First-principles data

Compound, Symmetry, Theory, Result
O4S3Y4, Amm2, GGA-PBEsol, volume of the conventional unit cell (22 atoms) 361.2 Å³; volume per atom 16.42 Å³
Nb8Ru, I4/mmm, GGA-PBEsol, volume of the conventional unit cell 305.2 Å³; number of formula units Z 2
CaNi5N4, P4/mmm, r²SCAN, volume of the conventional unit cell (10 atoms) 117.2 Å³
CoO (cobalt(II) oxide), C2/m, r²SCAN+U, volume of the conventional unit cell 232.8 Å³; number of formula units Z 12
Bi2KLiO6, R3, HSE06+D3, volume of the conventional unit cell (hexagonal axes) 387.3 Å³; number of formula units Z 3
Al6CoNi2Rh3, Pm, r²SCAN, volume of the conventional unit cell (Z = 1) 150.4 Å³
Al5Ni6Pb, Cmmm, MACE-MPA-0 (machine-learned potential), volume of the conventional unit cell 311.7 Å³; number of atoms in the cell 24
AlGaS2Se, Cm, LDA, volume of the conventional unit cell (10 atoms) 216.2 Å³
ScInAlN3, Imm2, SevenNet-l3i5 (machine-learned potential), volume of the conventional unit cell 133.1 Å³; number of atoms in the cell 12
InGa3O6, Cm, r²SCAN, volume of the conventional unit cell 233.6 Å³; number of formula units Z 2; volume per atom 11.68 Å³
stishovite (silica), P42/mnm, BLYP, volume of the conventional unit cell (6 atoms) 49.43 Å³
rock-salt CaS, Fm-3m, GGA-PBEsol, volume of the conventional unit cell (8 atoms) 179.3 Å³